DFT results

When Ru2AgCu3 in Amm2 (at 3 GPa) is calculated with PBEsol, the minimum optical phonon frequency ω_min at the Γ point (imaginary modes negative) is 66.27 1/cm.
We ran HISS on Ti2As in I4/mmm, no. 139 and found that its minimum optical phonon frequency ω_min at the Γ point (imaginary modes negative) is 124.3 1/cm.